{"compound": "Sr2Zn4GaSn3 intermetallic", "space_group": "No. 115", "system": "neutral vacancy on the Zn sublattice (VZn) (site 3 of 3), 30 atoms per supercell, pure elements as reference", "method": "PBEsol", "formation energy E_f [eV]": 0.5}
{"compound": "RuNi6Zn intermetallic", "space_group": "No. 123", "system": "neutral vacancy on the Ni sublattice (VNi) (next to 8 Ni and 4 Zn), 32 atoms per supercell, pure elements as reference", "method": "PET-OMat-S (machine-learned potential)", "formation energy E_f [eV]": 1.3}
{"compound": "BaCaSn", "space_group": "Pnma", "system": "neutral Ca vacancy, Ca-rich", "method": "r2SCAN+rVV10", "formation energy E_f [eV]": 2.5}
{"compound": "layered perovskite K2ZnF4", "system": "neutral vacancy on the Zn sublattice (VZn), 35 atoms per supercell, pure elements as reference", "method": "SevenNet-l3i5 (machine-learned potential)", "formation energy E_f [eV]": 7.1}
{"compound": "MgTaRuCo intermetallic", "space_group": "No. 216", "system": "neutral Co on the Mg site (CoMg), 32 atoms per supercell, pure elements as reference", "method": "rVV10", "remark": "doubtful: it includes the strain energy of another functional's geometry", "formation energy E_f [eV]": 0.9}
{"compound": "MnSe (manganese selenide)", "space_group": "No. 166", "system": "neutral vacancy on the Mn sublattice (VMn) (7-fold site), Se-rich limit, 24-atom supercell", "method": "MACE-MPA-0 (machine-learned potential)", "remark": "not the ground state", "formation energy E_f [eV]": -1.3}
{"compound": "Au2Ag intermetallic", "space_group": "No. 62", "system": "neutral Ag on the Au site (AgAu) (site 2 of 2), Au-rich limit, 24-atom supercell", "method": "LDA", "remark": "doubtful: it includes the strain energy of another functional's geometry", "formation energy E_f [eV]": 0.1}
{"compound": "Hf2Cu3Ga intermetallic", "space_group": "No. 69", "system": "neutral Hf on the Cu site (HfCu) (site 2 of 2), 36 atoms per supercell, pure elements as reference", "method": "PBEsol", "formation energy E_f [eV]": 0.5}
{"compound": "MnFe5Pd3Ni3 intermetallic", "space_group": "No. 8", "system": "neutral vacancy on the Ni sublattice (VNi) (site 3 of 3), 36 atoms per supercell, pure elements as reference", "method": "PBEsol", "formation energy E_f [eV]": 2.2}
{"compound": "HfZr2TiS8", "system": "neutral S vacancy (site 8 of 8) in a sheet, 36-atom cell, from the pure elements", "method": "PET-OMat-S (machine-learned potential)", "formation energy E_f [eV]": 2.2}
{"compound": "YPd3Se4 (yttrium palladium selenide)", "space_group": "No. 223", "system": "neutral vacancy on the Se sublattice (VSe), 32 atoms per supercell, pure elements as reference", "method": "PBEsol", "formation energy E_f [eV]": 2.4}
{"compound": "NbPt6Sn", "space_group": "P4/mmm", "system": "neutral Pt vacancy (next to 4 Nb and 8 Pt), 32-atom cell, from the pure elements", "method": "PET-OMAD-S (machine-learned potential)", "formation energy E_f [eV]": 1.9}
{"compound": "HgZnSTe", "space_group": "No. 24", "system": "neutral vacancy on the Zn sublattice (VZn), 32 atoms per supercell, pure elements as reference", "method": "r2SCAN+SOC", "remark": "doubtful: it includes the strain energy of another functional's geometry", "formation energy E_f [eV]": 2.3}
{"compound": "Y4Ag intermetallic", "space_group": "No. 139", "system": "neutral Ag interstitial (Ag_i), Ag-rich limit, 25-atom supercell", "method": "r2SCAN", "formation energy E_f [eV]": 0.4}
{"compound": "Bi3ScS6", "space_group": "R-3", "system": "neutral Bi vacancy, Bi-rich", "method": "r2SCAN+rVV10", "formation energy E_f [eV]": 3.3}
{"compound": "MoPAs", "space_group": "C2/m", "system": "neutral Mo-on-As antisite, 36-atom cell, from the pure elements", "method": "r2SCAN", "formation energy E_f [eV]": 2.3}
{"compound": "CuV2O6 (copper vanadium oxide)", "space_group": "No. 2", "system": "neutral vacancy on the Cu sublattice (v_Cu), copper chemical potential at its upper limit", "method": "r2SCAN", "formation energy E_f [eV]": 3.9}
{"compound": "K(IF5)2(HF2)", "space_group": "No. 140", "system": "neutral vacancy on the F sublattice (VF), 8h position, fractional coordinates 0.29, 0.79, 0, under fluorine-rich conditions", "method": "r2SCAN", "formation energy E_f [eV]": 3.4}
{"compound": "Sc3Ni4P4 (scandium nickel phosphide)", "space_group": "No. 12", "system": "neutral vacancy on the P sublattice (VP) (6-fold site), 33 atoms per supercell, pure elements as reference", "method": "PBEsol", "formation energy E_f [eV]": 3.7}
{"compound": "Cu6NbWTe8 (copper niobium tungsten telluride)", "space_group": "No. 115", "system": "neutral Te interstitial (Te_i), 32 atoms per supercell, pure elements as reference", "method": "r2SCAN", "formation energy E_f [eV]": 2.2}
{"compound": "Sr2MgAu4Si3", "space_group": "P-4m2", "system": "neutral Au interstitial, 40-atom cell, from the pure elements", "method": "PBEsol", "formation energy E_f [eV]": 1.4}
{"compound": "MgIn2HfO6 (magnesium indium hafnium oxide)", "space_group": "No. 146", "system": "neutral vacancy on the In sublattice (VIn) (site 1 of 2), 40 atoms per supercell, pure elements as reference", "method": "SevenNet-0 (machine-learned potential)", "formation energy E_f [eV]": 7.4}
{"compound": "C14H13N5OZn", "space_group": "No. 2", "system": "neutral vacancy on the N sublattice (VN), N-rich chemical potentials, position 2i, (x, y, z) = (0.09, 0.87, 0.09)", "method": "r2SCAN+rVV10", "formation energy E_f [eV]": 0.0}
{"compound": "ordered HfS1.6Se0.4", "system": "neutral vacancy on the Hf sublattice (VHf) (next to 4 S and 2 Se) in a sheet, 30 atoms per supercell, pure elements as reference", "method": "PBEsol", "remark": "doubtful: the cell, or its vacuum, may be too small for this result", "formation energy E_f [eV]": 7.1}
{"compound": "Mg3Ir2RhSn3", "space_group": "P-62m", "system": "neutral Sn vacancy, 27-atom cell, from the pure elements", "method": "r2SCAN", "remark": "doubtful", "formation energy E_f [eV]": 2.0}
{"compound": "CrPd6In intermetallic", "space_group": "No. 123", "system": "neutral In on the Cr site (InCr), 32 atoms per supercell, pure elements as reference", "method": "r2SCAN", "formation energy E_f [eV]": -1.1}
{"compound": "Ta2MoGe2Si4", "space_group": "No. 5", "system": "neutral vacancy on the Si sublattice (VSi) (next to 3 Mo, 5 Si and 2 Ta), 27 atoms per supercell, pure elements as reference", "method": "HSE06", "remark": "doubtful: it includes the strain energy of another functional's geometry", "formation energy E_f [eV]": 2.0}
{"compound": "BaV2F6 (barium vanadium fluoride)", "space_group": "No. 162", "system": "neutral H interstitial (H_i), 27 atoms per supercell, pure elements as reference", "method": "PBEsol", "remark": "not the ground state", "formation energy E_f [eV]": 0.0}
{"compound": "TaRhCoZn intermetallic", "space_group": "No. 119", "system": "neutral vacancy on the Ta sublattice (VTa), 32 atoms per supercell, pure elements as reference", "method": "HSE06", "remark": "doubtful: it includes the strain energy of another functional's geometry", "formation energy E_f [eV]": 4.0}
{"compound": "Mg3La4 intermetallic", "space_group": "No. 65", "system": "neutral vacancy on the La sublattice (VLa) (14-fold site), Mg-rich limit, 28-atom supercell", "method": "optB88-vdW", "remark": "doubtful: it includes the strain energy of another functional's geometry", "formation energy E_f [eV]": 1.2}
{"compound": "Rb6Cu3MnTa2Se4S8", "space_group": "Fddd", "system": "neutral Cu vacancy, Cu-rich", "method": "r2SCAN", "formation energy E_f [eV]": 1.6}
{"compound": "Hf4MnFe3 intermetallic", "space_group": "No. 123", "system": "neutral Hf on the Mn site (HfMn), 32 atoms per supercell, pure elements as reference", "method": "PET-OMat-S (machine-learned potential)", "formation energy E_f [eV]": 2.3}